{"compound": "Co3Fe", "space_group": "No. 129", "method": "DFT-r2SCAN", "unscreened intraband plasma energy [eV]": 7.24, "smallest principal value of unscreened ħω_p [eV]": 6.85, "first (lowest) plasmon energy [eV]": 15.64, "Q_LSP (−ε′/ε″) at 633 nm": 0.21, "solar absorptivity of the opaque material [%]": 33, "daylight transmission at 10 nm thickness [%]": 28}
{"compound": "InGa4PBi4", "space_group": "No. 160", "system": "lattice fixed to that of InGa4PSb4", "method": "DFT-PBEsol", "N(E) within ~0.2 eV of EF [states/eV per atom]": 0.126}
{"compound": "CrCeS3", "space_group": "No. 62", "system": "T = 600 K", "method": "DFT-r2SCAN", "phonon frequency below which 50% of the heat is carried [cm⁻¹]": 62, "phonon frequency below which 90% of the heat is carried [cm⁻¹]": 176}
{"compound": "Hf2AlN", "space_group": "R-3m", "method": "DFT-r2SCAN", "rigidity modulus [GPa]": 96.1, "elastic modulus [GPa]": 240, "ν": 0.25, "density ρ [g/cm³]": 10.5, "bulk modulus B [GPa]": 160, "elastic anisotropy index Aᵁ": 0.74}